DFT results

formula; symmetry; functional; result
K2 O4 Rb2 Rh1; C2/m, No. 12; r²SCAN; "hole eff. mass (6° from bc-plane normal) 20 mₑ; hole mass along the b-axis 30 mₑ"
Cl6 Cs2 Tl1 Y1; P2₁/c, No. 14; r2SCAN+rVV10; "valence-band hole effective mass at an angle of 19° to the reciprocal axis c* 1.1 mₑ; valence-band hole effective mass at an angle of 19° to a 1.2 mₑ; hole mass along the b-axis 1.6 mₑ"
Sr2OIF; Cmme; r2SCAN+rVV10; "a-axis hole effective mass 1.1 mₑ; hole mass along the b-axis 7.8 mₑ"
C₈H₆CuN₃; P2₁/c, No. 14; r2SCAN+rVV10; "valence-band hole effective mass at an angle of 2° to a 2.3 mₑ; valence-band hole effective mass at an angle of 2° to the reciprocal axis c* 40 mₑ"
Mg1 O8 Pb2 Te1; Cmmm, No. 65; r²SCAN; "a-axis hole effective mass 1.8 mₑ; hole mass along the b-axis 1.9 mₑ; mh* (∥ c) 2.2 mₑ"
Na1 P1 Sr1; P6̄2m, No. 189; r2SCAN+rVV10; "hole effective mass in the ab plane 1.6 mₑ; mh* (∥ c) 0.22 mₑ"
As1 Ca1 Mg2 Sb1; P3m1, No. 156; r2SCAN+rVV10; "hole effective mass in the ab plane 0.46 mₑ; mh* (∥ c) 0.91 mₑ"
hexagonal CsNiF3; P63/mmc; r2SCAN+U; "hole effective mass in the ab plane 43 mₑ; mh* (∥ c) 4.1 mₑ"
At1 H2 La1; Pmmn, No. 59; r²SCAN; "a-axis hole effective mass 0.33 mₑ; hole mass along the b-axis 1.1 mₑ; mh* (∥ c) 2.3 mₑ"
Ac1 K3 La2 Se6; C2/m, No. 12; r2SCAN+rVV10; "a-axis hole effective mass 1.1 mₑ; hole mass along the b-axis 1.1 mₑ; effective mass of holes along c* 2.9 mₑ"
Mn2 O7 Ta2; C2/m, No. 12; r2SCAN+U; "hole mass along the b-axis 5.3 mₑ; a-axis hole effective mass 11 mₑ"
Sr2CaBi2; P-3m1; r2SCAN+rVV10; "hole effective mass in the ab plane 1.6 mₑ; mh* (∥ c) 0.11 mₑ"
Fr2KZrOF5; I4mm; r²SCAN; hole effective mass in the ab plane 2.5 mₑ
O24 P6 Sb1 V3; P1, No. 1; r²SCAN; "hole effective mass along a direction 13° from [11̄1̄] 7.6 mₑ; hole effective mass along a direction 22° from [111̄] 16 mₑ"
BaZnMnF7; P21/c; r2SCAN+U; "hole mass along the b-axis 4.2 mₑ; a-axis hole effective mass 4.5 mₑ"
Cs2 N12 Sr1; Cmcm, No. 63; r²SCAN; "mh* (∥ c) 7.3 mₑ; a-axis hole effective mass 38 mₑ"
Ag1 Mo2 O13 P3; P2₁/c, No. 14; r2SCAN+U; "valence-band hole effective mass at an angle of 5° to a 1.4 mₑ; valence-band hole effective mass at an angle of 5° to the reciprocal axis c* 9.6 mₑ"
O6 Ru1 Sb1 Zn1; P4₂nm, No. 102; r²SCAN; "hole effective mass in the ab plane 5.9 mₑ; mh* (∥ c) 10 mₑ"
Mg1 P2 Ra1 Sr1; Cmc2₁, No. 36; r2SCAN+rVV10; "mh* (∥ c) 0.39 mₑ; a-axis hole effective mass 0.96 mₑ; hole mass along the b-axis 1.3 mₑ"
C₅H₁₀N₂O₅; C2/c, No. 15; r2SCAN+rVV10; "effective hole mass along a direction tilted 4° from the c axis 14 mₑ; hole mass along the b-axis 15 mₑ"
Cl4 I2 K2 Te1; I4/m, No. 87; r2SCAN+rVV10; "hole effective mass in the ab plane 1.3 mₑ; mh* (∥ c) 0.98 mₑ"
F7 Sr2 V1; P2₁/c, No. 14; r2SCAN+U; valence-band hole effective mass at an angle of 19° to a 23 mₑ
Br4 Rb1 Tl2; P2/m, No. 10; r2SCAN+rVV10; "hole mass along the b-axis 0.74 mₑ; hole effective mass along a direction 8° from [101̄] 30 mₑ; hole effective mass along a direction 12° from [101] 37 mₑ"
Li3 Nd2 Pm1 Se6; C2/m, No. 12; r²SCAN; "effective mass of holes along c* 0.34 mₑ; a-axis hole effective mass 1.9 mₑ; hole mass along the b-axis 1.9 mₑ"